crystal & space group & method & remark & result \\
\hline
CsTi3O(PO4)(P2O7)2 & Cm & DFT-r2SCAN & - & maximum longitudinal piezoelectric coefficient e33* 0.24 C/m2; max. longitudinal piezo coefficient d 3.1 pC/N; maximum shear piezoelectric coefficient d 8.3 pC/N; magnitude of the hydrostatic piezoelectric coefficient dh 0.4 pC/N; largest longitudinal open-circuit electric field per unit uniaxial stress 27.9 mV m/N; largest squared thickness coupling factor 0.3 % \\
MgPd8As2 & Cm & DFT-r2SCAN & - & bare plasma frequency ωpl 3.48 eV; root-mean-square Fermi velocity 4.39 ×10⁵ m/s; interconnect figure of merit ρλ 18.7 ×10⁻¹⁶ Ω m²; minimum unscreened plasma frequency 2.85 eV; ωp,max 4.04 eV; resistivity × MFP along the best axis 14.3 ×10⁻¹⁶ Ω m² \\
Sr3InP3 (102) surface & Pnma & DFT-r2SCAN & perhaps lowered by a distortion & surface energy γ 0.67 J/m^2 \\
Ca3GaAs3 & Pnma & HSE06+SOC & - & Sa (undoped, 600 K) -255 uV/K; Sa (undoped, 900 K) -170 uV/K; Seebeck coefficient Sb of the undoped material at 600 K -470 uV/K; Seebeck coefficient Sb of the undoped material at 900 K -404 uV/K; intrinsic Scc(600 K) 670 uV/K; intrinsic Scc(900 K) 496 uV/K \\